First-principles data

crystal; symmetry; theory; calculated minimum direct band gap [eV]
Mg₂Zn₃Se₃Te₂; Cm, monoclinic; HSE06; 2.358